{"formula": "trigonal TiMo3Fe8", "sg": "P3m1", "xc": "r²SCAN + SOC", "orbital moments (spins along c, Ti) [μB]": -0.005}
{"formula": "tetragonal Y3VPt12", "sg": "P4/mmm", "xc": "r²SCAN + SOC", "orbital moments (spins along c, V) [μB]": 0.077, "orbital moments (spins along a, V) [μB]": 0.039}
{"formula": "triclinic CuC10N4H4S4Cl2", "sg": "P-1", "xc": "r²SCAN + SOC", "orbital moments (spins along [0.34 1 0.84], Cu) [μB]": 0.021, "orbital moments (spins along [1 0.47 −0.25], Cu) [μB]": 0.024}
{"formula": "tetragonal K2NaMnF6", "sg": "I4/mmm", "xc": "r²SCAN + SOC", "orbital moments (spins along c, Mn) [μB]": -0.027}
{"formula": "Ti4VFe3", "sg": "P4/mmm", "xc": "r²SCAN + SOC", "orbital moments (spins along c, V) [μB]": -0.019, "orbital moments (spins along a, V) [μB]": -0.019}
{"formula": "MnCoCuZn", "sg": "F-43m", "xc": "r²SCAN + SOC", "orbital moments (spins along a, Mn) [μB]": 0.007, "orbital moments (spins along a, Co) [μB]": 0.053, "orbital moments (spins along a, Cu) [μB]": 0.008}
{"formula": "TaMnFe2C", "sg": "P4/mmm", "xc": "r²SCAN + SOC", "orbital moments (spins along c, Fe) [μB]": 0.032, "orbital moments (spins along a, Ta) [μB]": -0.009, "orbital moments (spins along a, Fe) [μB]": 0.055}
{"formula": "orthorhombic Cr2Rh3Pt3", "sg": "Pmmm", "xc": "r²SCAN + SOC", "orbital moments (spins along b, Cr) [μB]": 0.032, "orbital moments (spins along a, Cr) [μB]": 0.038}
{"formula": "orthorhombic Fe2CoPt3", "sg": "Cmmm", "xc": "r²SCAN + SOC", "orbital moments (spins along c, Co) [μB]": 0.085}
{"formula": "Zr2VNi", "sg": "P4/mmm", "xc": "r²SCAN + SOC", "orbital moments (spins along c, V) [μB]": -0.033, "orbital moments (spins along a, V) [μB]": -0.035}
{"formula": "cubic CaLa3N4", "sg": "Pm-3m", "xc": "r²SCAN + SOC", "orbital moments (spins along a, La) [μB]": 0.003}
{"formula": "Co2VSi", "sg": "Fm-3m", "xc": "r²SCAN + SOC", "orbital moments (spins along a, Co) [μB]": 0.022, "orbital moments (spins along a, V) [μB]": 0.004}
{"formula": "cubic TiMnFeGa", "sg": "F-43m", "xc": "r²SCAN + SOC", "orbital moments (spins along a, Ti) [μB]": -0.017, "orbital moments (spins along a, Mn) [μB]": 0.009, "orbital moments (spins along a, Fe) [μB]": 0.050}
{"formula": "tetragonal Cr4Ru", "sg": "I4/m", "xc": "r²SCAN + SOC", "orbital moments (spins along c, Ru) [μB]": 0.040}
{"formula": "cubic NiPdPtIn", "sg": "F-43m", "xc": "r²SCAN + SOC", "orbital moments (spins along [1 −1 1], Pd) [μB]": 0.011, "orbital moments (spins along [1 −1 1], Pt) [μB]": 0.030, "orbital moments (spins along [110], Ni) [μB]": 0.053, "orbital moments (spins along [110], Pd) [μB]": 0.001, "orbital moments (spins along [110], Pt) [μB]": 0.012}
{"formula": "tetragonal ScFeIn5", "sg": "P4/mmm", "xc": "r²SCAN + SOC", "orbital moments (spins along c, Fe) [μB]": 0.066, "orbital moments (spins along a, Fe) [μB]": 0.072}